Computed values

| Crystal | Space group | Functional | Result |
|---|---|---|---|
| Hf$_2$ZrMoN$_4$ | Pmm2 | MACE-MPA-0 (machine-learned potential) | unit cell volume 92.61 Å³; number of formula units Z 1; volume per atom 11.58 Å³ |
| In$_2$CS | I$\bar{4}$2d | r2SCAN | volume of the conventional unit cell 331.8 Å³; number of formula units Z 4; volume per atom 20.74 Å³ |
| VTe$_2$I$_2$ | C2/m | r2SCAN+D4 | volume of the conventional unit cell (20 atoms) 667.4 Å³ |
| W$_8$Sb$_3$As$_3$Se$_{16}$ | P3 | r2SCAN+D4 | cell volume V 708.9 Å³; number of formula units Z 1 |
| Pb$_2$BiTaS$_6$ | C2/m | PBE | volume of the conventional unit cell (20 atoms) 510.0 Å³ |
| B3N2As | P3m1 | PET-OMAD-S (machine-learned potential) | cell volume V (Z = 1) 49.35 Å³ |
| In2NSb | P3m1 | PET-OMat-S (machine-learned potential) | conventional cell volume 278.7 Å³; number of atoms in the cell 12 |
| RuIr$_5$ | Cmmm | r2SCAN+rVV10 | conventional cell volume (12 atoms) 167.5 Å³; volume per atom 13.96 Å³ |
| Ti$_2$C | P$\bar{3}$m1 | optB88-vdW | unit-cell volume 39.66 Å³; number of formula units Z 1 |
| Rb$_4$H$_3$Cl | Pm$\bar{3}$m | r2SCAN | conventional cell volume (8 atoms) 248.3 Å³ |
| Rb2S | Pnma | LDA | cell volume V 380.2 Å³; number of formula units Z 4 |
| Li$_2$BaP$_2$ | I4/mmm | PET-OMAD-S (machine-learned potential) | cell volume (Z = 2) 193.0 Å³ |
| Ir$_3$RuSe$_8$ | R$\bar{3}$ | LDA | unit cell volume (hexagonal axes, Z = 3) 644.8 Å³ |
| Ta$_4$GaAlC$_2$ | P$\bar{6}$m2 | PBEsol | unit cell volume (8 atoms) 112.4 Å³ |
| Zr$_3$S$_5$Se | Cm | r2SCAN+D3(BJ) | unit cell volume 418.7 Å³; number of formula units Z 2; volume per atom 23.26 Å³ |
| V$_2$Pt$_3$Zn | P4/mmm | rev-vdW-DF2 | unit-cell volume 85.05 Å³; number of atoms in the cell 6 |